Computed values

Crystal, Symmetry, Case, Functional, Result
rhombohedral CoPdGe4, "R-3m, No. 166", -, r²SCAN, states at the Fermi level per eV per atom of its element (Co 3d) 0.47; states at the Fermi level per eV per atom of its element (Pd 4d) 0.16; states at the Fermi level per eV per atom of its element (Ge 4s) 0.072; states at the Fermi level per eV per atom of its element (Ge 4p) 0.21
Ni4RuGa5, P4/mmm, -, r²SCAN, interband ε2 (3 eV) 9.2; interband ε2 (5 eV) 10
monoclinic ZrSeTe, "C2/m, No. 12", -0.8% axial strain in the [010] direction, rev-vdW-DF2, "density of states within about 0.2 eV of the Fermi level 0.194 states/eV per atom; energy relative to the unstrained cell 0.461 meV/atom; uniaxial stress, positive in tension -0.578 GPa"
cubic Cs2KMoF6, "Fm-3m, No. 225", -, r2SCAN+U, gap slope with pressure 102 meV/GPa; computed gap slope with log volume -3.90 eV; computed least direct gap slope with log volume -4.20 eV; log moment slope with log volume 0.01; hydrostatic bulk modulus 38.4 GPa
monoclinic Cs2KYH6, "P2_1, No. 4", -, "r2SCAN+U ΔSCF, scaled to measurement", estimated energy of Ce³⁺'s lowest 4f-5d absorption 2.10 eV
monoclinic In2AlPAs2, "Pm, No. 6", "+2% [001] uniaxial strain, lateral dimensions fixed", r²SCAN, mean distance to the nearest neighbour 2.521 Å; shortest distance from Al to its first shell of neighbours 2.389 Å; longest distance from Al to its first shell of neighbours 2.567 Å
tetragonal UIrGa5, "P4/mmm, No. 123", "(100) slab, top layer UIrGa2, then 3 Ga", r²SCAN, work function 4.07 eV
monoclinic Sn2TeS, "P2_1/m, No. 11", (100) slab, r2SCAN+rVV10, surface ionization energy 4.16 eV
trigonal InGaSnF6, "P3m1, No. 156", p-type carriers, HSE06 + SOC, Seebeck coefficient at 300 K (doping 1e+18 per cm³) 731 μV/K; Seebeck coefficient at 300 K (doping 1e+19 per cm³) 533 μV/K; Seebeck coefficient at 300 K (doping 1e+20 per cm³) 336 μV/K; Seebeck coefficient at 300 K (doping 1e+21 per cm³) 148 μV/K
Mg2Si, Pnma, -0.8% uniaxial strain along [001], vdW-DF-C09, density of states within about 0.4 eV of the Fermi level 0.211 states/eV per atom
monoclinic Ag2CdSnTe3S, "Cm, No. 8", -, "an independent-particle absorption spectrum (r2SCAN+rVV10, shifted to HSE06's gap)", computed height of the onset of absorption above the band gap 0.05 eV; birefringence at 589 nm 0.772; refractive index at 589 nm 3.14
orthorhombic Ce3YN4, "Cmmm, No. 65", -, r²SCAN, absorption of a small sphere in water (400 to 700 nm) 13 μm²/μm³; absorption of a small sphere in water (700 to 1350 nm) 13 μm²/μm³